{"formula": "TaRuRh2", "sg": "P4/mmm", "xc": "DFT (r2SCAN)", "unit cell volume [Å³]": 57.76, "number of atoms in the cell": 4}
{"formula": "Cs3GaO3", "sg": "C2/m", "xc": "MACE-MPA-0+D3(BJ) (machine-learned potential)", "unit cell volume (Z = 4) [Å³]": 658.0, "volume per atom [Å³]": 23.50}
{"formula": "LuIr3B2", "sg": "P6/mmm", "xc": "DFT (r2SCAN)", "unit cell volume (Z = 1) [Å³]": 78.98}
{"formula": "TiNiGe", "sg": "P-62m", "xc": "MACE-MPA-0 (machine-learned potential)", "unit cell volume (9 atoms) [Å³]": 125.8}
{"formula": "Ba3Pt2O7", "sg": "Cc", "xc": "DFT (r2SCAN)", "unit cell volume (96 atoms) [Å³]": 1557, "volume per atom [Å³]": 16.22}
{"formula": "Ag7Sn", "sg": "Fm-3m", "xc": "SevenNet-0 (machine-learned potential)", "unit cell volume [Å³]": 602.8, "number of formula units Z": 4}
{"formula": "MgCo2BiO6", "sg": "R3", "xc": "DFT (r2SCAN)", "unit cell volume (hexagonal axes, 30 atoms) [Å³]": 302.0}
{"formula": "YScGaN3", "sg": "Imm2", "xc": "MACE-MPA-0+D3(BJ) (machine-learned potential)", "unit cell volume (12 atoms) [Å³]": 141.3}
{"formula": "Cu3V4S8", "sg": "Cm", "xc": "DFT (r2SCAN)", "unit cell volume [Å³]": 505.2, "number of atoms in the cell": 30}
{"formula": "Li3Ni3AgO8", "sg": "R-3m", "xc": "SevenNet-l3i5 (machine-learned potential)", "unit cell volume (hexagonal axes) [Å³]": 447.4, "number of atoms in the cell": 45}
{"formula": "CaPbTi2O6", "sg": "P4/mmm", "xc": "DFT (PBE)", "unit cell volume [Å³]": 120.9, "number of formula units Z": 1}
{"formula": "Ba3Sr", "sg": "P4/mmm", "xc": "DFT-LDA", "unit cell volume [Å³]": 209.7, "number of formula units Z": 1}
{"formula": "Mg3ZnO4", "sg": "Pm-3m", "xc": "DFT-LDA", "unit cell volume [Å³]": 74.67, "number of formula units Z": 1}
{"formula": "ScRhSe", "sg": "F-43m", "xc": "DFT (r2SCAN)", "unit cell volume [Å³]": 221.4, "number of atoms in the cell": 12, "volume per atom [Å³]": 18.45}
{"formula": "CdSnO2", "sg": "P2_1/m", "xc": "PET-MAD-S 1.6+D3(BJ) (machine-learned potential)", "unit cell volume [Å³]": 133.7, "number of atoms in the cell": 8, "volume per atom [Å³]": 16.71}
{"formula": "GaZr3N2", "sg": "P63/mmc", "xc": "DFT (r2SCAN)", "unit cell volume [Å³]": 176.5, "number of atoms in the cell": 12, "volume per atom [Å³]": 14.71}
{"formula": "simple cubic Ge", "xc": "PW91", "unit cell volume [Å³]": 19.98, "number of atoms in the cell": 1, "volume per atom [Å³]": 19.98}
{"formula": "CsBr", "sg": "F-43m", "xc": "MACE-MPA-0+D3(BJ) (machine-learned potential)", "unit cell volume [Å³]": 524.6, "number of atoms in the cell": 8}
{"formula": "HfZrN2", "sg": "P6_3/mmc", "xc": "DFT (r2SCAN)", "unit cell volume [Å³]": 94.96, "number of atoms in the cell": 8}
{"formula": "Sc2ZnTiO6", "sg": "R-3", "xc": "DFT (PBEsol)", "unit cell volume (hexagonal axes, 30 atoms) [Å³]": 334.0}
{"formula": "CoPt2Ni2", "sg": "Imm2", "xc": "EAM (force field)", "unit cell volume (10 atoms) [Å³]": 124.0}
{"formula": "SnSi5C6", "sg": "P3m1", "xc": "DFT (PBEsol)", "unit cell volume [Å³]": 134.7, "number of atoms in the cell": 12, "volume per atom [Å³]": 11.22}
{"formula": "V2W2C3", "sg": "C2/m", "xc": "DFT (PBEsol)", "unit cell volume (Z = 2) [Å³]": 146.0}
{"formula": "LaEr3S6", "sg": "P2_1/m", "xc": "DFT (r2SCAN)", "unit cell volume [Å³]": 469.2, "number of atoms in the cell": 20}
{"formula": "SrCrSnAs2", "sg": "R3m", "xc": "DFT (r2SCAN)", "unit cell volume (hexagonal axes) [Å³]": 383.6, "number of formula units Z": 3, "volume per atom [Å³]": 25.57}
{"formula": "aeschynite-type CaTa2O6", "xc": "DFT (r2SCAN)", "unit cell volume (36 atoms) [Å³]": 446.8}
{"formula": "KSc2InTe4", "sg": "C2/m", "xc": "r²SCAN+rVV10", "unit cell volume (16 atoms) [Å³]": 498.4}
{"formula": "monoclinic NaOH", "sg": "P2_1/m", "xc": "DFT (r2SCAN)", "unit cell volume (Z = 2) [Å³]": 62.82, "volume per atom [Å³]": 10.47}
{"formula": "CaSnO3", "sg": "Imma", "xc": "SevenNet-0 (machine-learned potential)", "unit cell volume [Å³]": 259.8, "number of formula units Z": 4}
{"formula": "Mo2Co5Rh", "sg": "Amm2", "xc": "DFT (PBEsol)", "unit cell volume (16 atoms) [Å³]": 185.6, "volume per atom [Å³]": 11.60}
{"formula": "TlPt2Se3", "sg": "P-3m1", "xc": "hybrid DFT (HSE06)", "unit cell volume (Z = 2) [Å³]": 283.4, "volume per atom [Å³]": 23.62}
{"formula": "ZrTiTa12W2", "sg": "Fm-3", "xc": "DFT (r2SCAN)", "unit cell volume [Å³]": 1170, "number of atoms in the cell": 64}